Computed values

Task: estimate the r2SCAN result for orthorhombic CsPPbS₄ [#62].
Answer: unit-cell volume (Z = 4) 809.5 Å³

Task: estimate the PET-OMAD-S (machine-learned potential) result for trigonal ordered Sn₀.₅Si₁.₅GeC [#156].
Answer: unit-cell volume (8 atoms) 133.9 Å³

Task: estimate the HSE06 result for trigonal Al₃O₁₄Si₂Sr₃Ta [#150].
Answer: unit-cell volume 294.6 Å³ and number of atoms in the cell 23

Q: What does r2SCAN give for hexagonal CsH₆IrMn [#182]?
A: The unit-cell volume (18 atoms) is 257.9 Å³.

Q: What does r2SCAN give for cubic InMgNi₄ [#216]?
A: The unit-cell volume (24 atoms) is 314.9 Å³.

Task: estimate the MACE-MPA-0 (machine-learned potential) result for Ba2PbTi3O9 [Cmm2].
Answer: unit-cell volume (30 atoms) 407.3 Å³ and volume per atom 13.58 Å³

Q: What does r2SCAN give for alpha-ThSi2-type LaGe2 [I41/amd]?
A: The unit-cell volume is 289.3 Å³ and the number of formula units Z is 4.

Q: What does r2SCANh give for cubic H₆RuSr₂ [#225]?
A: The unit-cell volume is 436.2 Å³ and the number of atoms in the cell is 36.

Q: What does r2SCAN give for monoclinic O₄ScV [#14]?
A: The unit-cell volume is 308.6 Å³ and the number of atoms in the cell is 24.

Task: estimate the Stillinger-Weber (force field) result for tetragonal CdTe₂Zn [#115].
Answer: unit-cell volume 124.2 Å³ and number of formula units Z 1

Q: What does PBEsol give for chalcopyrite InLiSe₂?
A: The unit-cell volume (Z = 4) is 414.7 Å³.

Q: What does r2SCAN give for orthorhombic NaPdSb [#63]?
A: The unit-cell volume (Z = 4) is 269.9 Å³.

Task: estimate the TM result for orthorhombic ordered W₀.₅Mo₀.₅Rh [#25].
Answer: unit-cell volume 58.23 Å³ and number of atoms in the cell 4

Task: estimate the r2SCAN result for monoclinic Ca₈PZn₂ [#12].
Answer: unit-cell volume 757.9 Å³ and number of formula units Z 2

Task: estimate the PET-MAD-S 1.6 (machine-learned potential) result for monoclinic ordered Ba₀.₅Sr₀.₅CdSbBr [#10].
Answer: unit-cell volume (16 atoms) 542.8 Å³

Q: What does TM give for orthorhombic In₂Sr [#74]?
A: The unit-cell volume is 346.6 Å³ and the number of formula units Z is 4.